compound, space group, method, cell volume (Z = 8) [Å³]
orthorhombic OsSn2, Fmmm, PBEsol, 466.8